First-principles data

| crystal | space group | system | method | remark | defect formation energy [eV] |
|---|---|---|---|---|---|
| Na5H4F | R-3m | neutral Na interstitial, 30-atom cell, from the pure elements | DFT-LDA | doubtful: it includes the strain energy of another functional's geometry | 2.3 |